formula  space group  method  remark  minimum over directions of the lattice thermal conductivity κ_l at 300 K from Boltzmann transport using r2SCAN with a Hubbard U correction [W/m-K]  lattice thermal conductivity anisotropy κ_max/κ_min at 300 K (r2SCAN+U, BTE)  average lattice thermal conductivity at 300 K from the Boltzmann transport equation with r2SCAN+U [W/m-K]  mean phonon thermal conductivity κ_ph at 300 K and 20 nm grain size calculated using r2SCAN with Hubbard U and van der Waals corrections [W/m-K]
β-TiCl3  P63/mcm  Boltzmann equation in r²SCAN+U+rVV10  without scattering by spins  0.92  15.94  5.52  2.9